DFT results

[r2SCAN meta-GGA] tetragonal zirconium oxide sulfide (ZrOS) [P4/nmm]: heat capacity Cv at 50 K = 6.0 J/(mol K), heat capacity Cv at 100 K = 24.0 J/(mol K), heat capacity Cv at 200 K = 49.5 J/(mol K), heat capacity Cv at 298 K = 60.9 J/(mol K), heat capacity Cv at 600 K = 70.8 J/(mol K), heat capacity Cv at 1000 K = 73.2 J/(mol K)